First-principles data

When p-type transport in CdCs3H5 in No. 140 is calculated with r2SCAN+SOC, the Seebeck coefficient at 900 K (doping 1e+18 per cm³) is 628 μV/K, the Seebeck coefficient at 900 K (doping 1e+19 per cm³) is 430 μV/K, the Seebeck coefficient at 900 K (doping 1e+20 per cm³) is 238 μV/K and the Seebeck coefficient at 900 K (doping 1e+21 per cm³) is 77 μV/K. We ran DFT-r2SCAN on LaO6Rh2 in No. 162 and found that its electrons per atom (filled shells, O 2p) is 4.8 and its band centre from the valence band top (filled shells, O 2p) is -3.57 eV. When Na3CrO4 in P21 is calculated with r2SCAN+U, the electron effective mass is 18.00 electron masses. We ran r2SCAN+rVV10 on AuF6Pd in No. 14 and found that its isochoric specific heat at 298 K is 0.399 J/(g K). When BeCo2Ta in No. 123 is calculated with DFT-PBEsol, the density is 11.44 g/cm³, the energy above competing phases is 131 meV/atom and the states at Fermi level is 0.97 per eV per atom. When TiSi3NbC5 in P3m1 (+1% uniaxial strain along [0001]) is calculated with CHGNet 0.3.0 (machine-learned potential), the energy relative to the unstrained cell is 0.498 meV/atom and the uniaxial stress, positive in tension is 1.353 GPa. We ran r2SCAN+rVV10 on (SnO2)0.465(In2O3)0.17(SiO2)0.277(Ga2O3)0.088 glass (remark: a learned potential made the glass) and found that its harmonic heat capacity (500 K) is 0.507 J/(g K) and its harmonic heat capacity (600 K) is 0.527 J/(g K). When the TiN (001)–Zr-terminated ZrB2 (0001) interface is calculated with r2SCAN+rVV10, the work of separation is 2.86 J/m², the work of adhesion (at most twice the metal's surface energy) is 2.86 J/m² and the spacing is 2.30 Å. We ran r2SCAN+rVV10 with HSE06 band edges on the tetragonal Cu2HgGeS4 (110)/rock-salt MgO (100) heterojunction and found that its valence offset (film less substrate) is 1.09 eV and its conduction offset (film less substrate) is -4.52 eV. We ran r2SCAN+rVV10 on rhombohedral Bi2Se3 (0001)/trigonal Ge2As2Te5 (0001) and found that its work of separation is 0.33 J/m² and its shortest distance across is 3.75 Å. We ran r2SCAN+rVV10 on CuS4SbTl2 in No. 82 and found that its hole mass (in the ab plane) is 0.64 m_e and its hole mass (along c) is 4.6 m_e. When Zr3Ni12Al in P4/mmm is calculated with DFT-r2SCAN, the magnetisation is 0.013 T and the spin polarisation at Fermi level is -56 %. We ran r2SCAN shifted to the HSE06 gap on LaScS3 in Pnma and found that its calculated onset above band gap is 1.46 eV, its onset of direct absorption at 10 per μm is 2.98 eV, its direct absorption at 589 nm is 0.21 per μm and its efficiency of an ideal solar cell 0.5 μm thick by direct absorption is 6.1 %. When InIr2Mg2 in No. 71 is calculated with DFT-r2SCAN, the plasma frequency is 3.93 eV, the rms Fermi velocity is 5.88 ×10⁵ m/s, the resistivity times mean free path is 21.0 ×10⁻¹⁶ Ω m², the lowest plasma frequency is 2.49 eV, the highest plasma frequency is 5.12 eV and the resistivity times mean free path along best axis is 15.3 ×10⁻¹⁶ Ω m². When AgMg2Pd3 in No. 164 is calculated with DFT-r2SCAN, the mean Bader charge (Mg) is 1.59 e, the mean Bader charge (Pd) is -1.00 e and the mean Bader charge (Ag) is -0.18 e. We ran r2SCAN's bands fitted to HSE06's (with spin-orbit coupling) on Cs2NiTe2 in No. 58 and found that its band gap of the bands used, in HSE06 with spin-orbit coupling, negative for an overlap is 1.68 eV. We ran DFT-r2SCAN on CaTaRh2 in P4/mmm and found that its states at the Fermi level per eV per atom of its element (Ca 3d) is 0.43, its states at the Fermi level per eV per atom of its element (Ta 5d) is 0.88 and its states at the Fermi level per eV per atom of its element (Rh 4d) is 0.46. When Ba2Hf7O16 in No. 148 is calculated with r2SCAN+rVV10, the bulk modulus is 201 GPa. When tetragonal TiAl3 (112) deposited on orthorhombic ZnSiN2 (010) is calculated with r2SCAN+rVV10 with HSE06 band edges (remark: this method failed a lab check: a barrier's change between two metals on one substrate), the electron barrier is 1.94 eV and the hole barrier is 2.94 eV. When CoCuInZr in No. 216 is calculated with DFT-r2SCAN, the shear modulus is 68.2 GPa, the Young's modulus is 174 GPa, the Poisson ratio is 0.28, the density is 8.47 g/cm³, the hydrostatic bulk modulus is 130 GPa and the universal anisotropy index is 0.50. We ran DFT-r2SCAN on Ga2S4Sb in No. 126 and found that its bulk modulus is 26 GPa. When AgCuRuTa in No. 47 is calculated with DFT-HSE06, the density of states within about 0.2 eV of the Fermi level is 0.573 states/eV per atom and the mean Fermi velocity is 4.030 10⁵ m/s. We ran DFT-r2SCAN on PtRu3Y4 in No. 123 and found that its states at Fermi level with spin-orbit coupling is 0.47 per eV per atom and its cohesive energy with spin-orbit coupling is 5.53 eV/atom. We ran r2SCAN+U on Cl8Rb2TlU in No. 10 and found that its volume is 38.4 Å³ per atom.